DFT-PBE predicts that Al2GaInP4 (space group #156) (10% unlike-species pairs, P3m1 ordering) (remark: doubtful: it includes the strain energy of another functional's geometry) has a ΔE relative to the P3m1 ordered structure (40% unlike pairs) of -0.133 meV/atom.